{"compound": "CaRh2Zn3", "space_group": "P6/mmm, No. 191", "method": "DFT (r2SCAN)", "interband ε2 (0.5 eV)": 83, "interband ε2 (0.75 eV)": 45, "interband ε2 (1 eV)": 26, "interband ε2 (1.25 eV)": 27, "interband ε2 (1.5 eV)": 21, "interband ε2 (2 eV)": 11}
{"compound": "MgPt2", "space_group": "C2/m, No. 12", "method": "DFT (r2SCAN)", "interband ε2 (0.5 eV)": 77, "interband ε2 (0.75 eV)": 68, "interband ε2 (1 eV)": 49, "interband ε2 (1.25 eV)": 33, "interband ε2 (1.5 eV)": 26, "interband ε2 (2 eV)": 18}
{"compound": "MnNi6Zr", "space_group": "P4/mmm, No. 123", "method": "DFT (r2SCAN)", "interband ε2 (0.5 eV)": 32, "interband ε2 (0.75 eV)": 34, "interband ε2 (1 eV)": 44, "interband ε2 (1.25 eV)": 43, "interband ε2 (1.5 eV)": 36, "interband ε2 (2 eV)": 33}
{"compound": "Al2CoLa5", "space_group": "Pbam, No. 55", "method": "DFT (r2SCAN)", "interband ε2 (0.5 eV)": 81, "interband ε2 (0.75 eV)": 51, "interband ε2 (1 eV)": 36, "interband ε2 (1.25 eV)": 34, "interband ε2 (1.5 eV)": 26, "interband ε2 (2 eV)": 21}
{"compound": "AuIr3Zn4", "space_group": "I4/mmm, No. 139", "method": "DFT (r2SCAN)", "interband ε2 (3 eV)": 11, "interband ε2 (5 eV)": 8.0}
{"compound": "B3MoSc", "space_group": "Cmcm, No. 63", "method": "DFT (r2SCAN)", "interband ε2 (0.5 eV)": 52, "interband ε2 (0.75 eV)": 39, "interband ε2 (1 eV)": 35, "interband ε2 (1.25 eV)": 31, "interband ε2 (1.5 eV)": 29, "interband ε2 (2 eV)": 21}
{"compound": "In4Sr3Zn2", "space_group": "C2/m, No. 12", "method": "DFT (r2SCAN)", "interband ε2 (0.5 eV)": 42, "interband ε2 (0.75 eV)": 31, "interband ε2 (1 eV)": 25, "interband ε2 (1.25 eV)": 29, "interband ε2 (1.5 eV)": 24, "interband ε2 (2 eV)": 18}
{"compound": "Ca2In3La", "space_group": "Cmmm, No. 65", "method": "DFT (r2SCAN)", "interband ε2 (0.5 eV)": 65, "interband ε2 (0.75 eV)": 34, "interband ε2 (1 eV)": 27, "interband ε2 (1.25 eV)": 25, "interband ε2 (1.5 eV)": 24, "interband ε2 (2 eV)": 20}